Simulation summary

Tm3Pt (Pnma) / DFT-r2SCAN / net non-4f spin moment including spin–orbit interaction 0.40 μB per formula unit